First-principles data

| crystal | symmetry | functional | calculated minimum direct energy gap [eV] | calculated energy gap including spin-orbit interaction [eV] | calculated direct gap Eg,dir with spin-orbit coupling included [eV] |
|---|---|---|---|---|---|
| Ti2SnO6 | P-31m, No. 162 | HSE06 hybrid DFT | 3.97 | 3.47 | 3.97 |